DFT (r2SCAN) predicts that BaPtSnSi₂ in I4mm, No. 107 has a n(Sn 5p) per atom summed over filled states of 2.9, a Sn 5p-band center vs. EF (occupied states) of -3.26 eV, a n(Si 3p) per atom summed over filled states of 2.9 and a Si 3p-band center vs. EF (occupied states) of -3.41 eV.
DFT (r2SCAN) gives Ba₂Ru₂Si₂C in C2/m, No. 12 a CIELAB lightness L* of 68, an a* (CIELAB colour) of 0.00, a b* coordinate in CIELAB colour space of -1 and a C* of 1.
r2SCAN+U gives MgWF₆ in R-3, No. 148 a principal EFG component Vzz at the Mg site of -0.183 ×10²¹ V/m², an electric field gradient asymmetry η at the magnesium nucleus of 0.00, a Mg quadrupolar coupling magnitude of 0.881 MHz, a Mg NQR frequency ν_NQR (highest line) of 0.264 MHz, a principal EFG component Vzz at the W site of 33.0 ×10²¹ V/m² and an electric field gradient asymmetry η at the tungsten nucleus of 0.00.
DFT (r2SCAN) predicts that ZrCo2B2 in P21/m has a ΔEf of -0.5 eV atom⁻¹.
r2SCAN with spin–orbit coupling gives CB electrons in AgGa₅Se₄S₄ in P-42m, No. 111 (remark: The undoped crystal's own electrons and holes change the coefficient by 10 μV/K or more up to 10¹⁸ per cm³ at 900 K, and the second set's often at heavier doping and lower temperature too. Those values hang on the gap, and on giving electrons and holes the same relaxation time. r2SCAN usually makes a gap too narrow. HSE06 gives these bands a gap of 1.49 eV) a peak thermoelectric power factor per relaxation time at 300 K for a thermopower magnitude of 100 μV/K or more of 1.8 ×10¹⁰ W/(m K² s), a peak thermoelectric power factor per relaxation time at 600 K for a thermopower magnitude of 100 μV/K or more of 12 ×10¹⁰ W/(m K² s) and a peak thermoelectric power factor per relaxation time at 900 K for a thermopower magnitude of 100 μV/K or more of 30 ×10¹⁰ W/(m K² s).
r2SCAN with HSE06 band edges gives a Zr_Y center in 4M-YSeF (2e (0.54, 0.25, 0.37), under optimal growth conditions for forming this defect) an E_f(q = +1, EF = E_VBM) of -1.42 eV, an E_f(q = 0, EF = E_VBM) of 0.68 eV, an E_f(q = -1, EF = E_VBM) of 3.38 eV, an E_f(q = -2, EF = E_VBM) of 6.47 eV and an E_f(q = -3, EF = E_VBM) of 10.22 eV.
r2SCAN+rVV10 with HSE06 band edges predicts that a F_Te center in ordered Mg₀.₁₂₅Cd₀.₈₇₅Te in F-43m, No. 216 (16e site (0.12, 0.12, 0.12)) has a zero-phonon line for electron capture in charge state 0 of 0.95 eV, a reorganisation energy λ for electron capture by a centre of charge 0 of 0.76 eV, a ⟨ħω⟩ (e⁻ capture, initial q = 0) of 10 meV, a lower bound to the Huang-Rhys S factor for electron capture at a centre in charge state 0 of 76.4 and a classical NMP barrier (e⁻ capture, initial charge state 0) of 0.01 eV.
DFT (r2SCAN) gives ScTi2B6 in P6/mmm a C33 of 439.8 GPa, a C44 of 242.2 GPa, a ν_VRH of 0.107, a polycrystalline longitudinal sound velocity of 11.64 km/s, a S-wave velocity of the polycrystalline material of 7.716 km/s and a θD from elastic constants of 1209 K.